Calculated properties

| formula | symmetry | system | method | mean tensile surface stress averaged over directions [N/m] |
|---|---|---|---|---|
| Fe3LaBa2O9 | P-3m1 | (10-11) surface plane, outermost layer Ba, subsurface O and, on the other side, outermost layer FeO2, subsurface LaO, FeO2 and BaO | r2SCAN | -0.1 |